Simulation summary

Calculations on InGa3Al3As7 [Cm] with rSCAN yield a calculated VBM–CBM gap of 1.31 eV.
Calculations on a (110) film of In (about 10 Å thick, with Li for the outermost In) with PBEsol yield a calculated VBM–CBM gap of 0.00 eV.
Calculations on BaCu2ThTe4 [C2/m] with HSEsol yield a calculated VBM–CBM gap of 0.92 eV.
With an optimally tuned hybrid with spin-orbit coupling, we obtain for LaOSe [Cmce] a calculated VBM–CBM gap of 1.78 eV.